Simulation summary

[DD-RSH-CAM with spin-orbit coupling] LiGe₂Br₅ in Cm, No. 8: theoretical energy band gap = 3.49 eV
[r2SCAN+rVV10] PaK₅Se₅ in C2/m, No. 12: electron DOS effective mass = 26 mₑ, effective density of states in the conduction band at room temperature = 3.4e+21 cm⁻³, energy offset of the second conduction band from the first = 0.04 eV, hole mass = 5.3 mₑ, hole DOS mass mdh = 10 mₑ, valence-band effective DOS at room temperature = 8.4e+20 cm⁻³
[DFT (r2SCAN)] Sr2Rh4CuSn3 in P-4m2: bandwidth of hyperbolic dispersion = 0.00 eV, absorptive part ε2 of the interband dielectric function averaged from 800 to 2500 nm = 38
[r2SCAN+rVV10 with HSE06 band edges] ordered In₀.₂₅Ga₀.₇₅Se in P6₃mc, No. 186, V_Ga, Wyckoff site 2a, (x, y, z) = (0, 0, 0.08), atomic chemical potentials minimizing the defect formation energy: formation energy with the Fermi level at midgap = 0.96 eV
[r2SCAN+rVV10] cubic ZnAl₂S₄(110) on a tetragonal BaTiO₃(110) substrate: work of separation = 0.888 J/m^2, minimum distance across the interface d_min = 1.73 Å
[DFT (r2SCAN)] Mn₃Ta₃N in I4₁md, No. 109: average Ta Bader charge = 0.91 e, average Mn Bader charge = -0.28 e, average N Bader charge = -1.88 e
[r2SCAN+rVV10] TiN(001) bonded to fluorite-type CeO₂(110) (remark: this method failed a lab check: a work of adhesion's change between two substrates): work of separation = 1.97 J/m^2, W_adh (upper limit 2 × metal surface energy) = 1.97 J/m^2, contact angle = 84.0 degrees
[DFT (r2SCAN)] Au₁₁PtBa in C2/m, No. 12: orbital-resolved DOS at EF for Ba 5d (eV⁻¹ per Ba atom) = 0.28, orbital-resolved DOS at EF for Pt 5d (eV⁻¹ per Pt atom) = 0.41, orbital-resolved DOS at EF for Au 5d (eV⁻¹ per Au atom) = 0.081
[r2SCAN with HSE06 band edges] Ti₄Ag₂O₉ in C2/m, No. 12, Cl_O, chemical potentials from equilibrium with the compound's decomposition products, position 4i, (x, y, z) = (0.48, 0, 0.14): formation energy with the Fermi level at midgap = 1.84 eV
[DFT (r2SCAN)] (001)-oriented SnTl₂Sb surface in P4mm, No. 99, another cut of the same face: surface energy = 0.25 J/m^2
[r2SCAN+rVV10] SnCsIF₂ in Pm, No. 6: volume per atom = 32.0 Å^3/atom
[hybrid DFT (HSE06)] amorphous InGaZnO₄, Os_In, site-to-site average (remark: this method missed its lab check; a learned potential made the glass; often inside a band): vertical charge transition level above the VBM, charge +2 to +3 = -0.07 eV, vertical defect level below Ec, charge state +2 to +3 = 2.76 eV, vertical charge transition level above the VBM, charge +2 to +1 = 2.83 eV, vertical defect level below Ec, charge state +2 to +1 = -0.18 eV, vertical charge transition level above the VBM, charge -1 to 0 = 2.96 eV, vertical defect level below Ec, charge state -1 to 0 = -0.24 eV
[r2SCAN with spin–orbit coupling] Co₃NbTi₂ in Imma, No. 74: spin magnetization μ₀M = 0.53 T
[DFT (r2SCAN)] NiZrMg₁₄ in P6̄m2, No. 187: average Mg Bader charge = 0.65 e, average Zr Bader charge = -5.87 e, average Ni Bader charge = -3.18 e
[Stillinger-Weber (force field)] Zn₅Hg₃S₅Se₃ in P3m1, No. 156, ε_biax = +1% in the (0001) plane, all other strains zero: strain energy Es = 2.357 meV/atom, ⟨σ∥⟩ (tension positive) = 1.636 GPa
[r2SCAN+rVV10] Ba2RhAuN in P4/mmm: ε2 at 3 eV excluding the intraband (Drude) term = 6.1, ε2 at 5 eV excluding the intraband (Drude) term = 5.8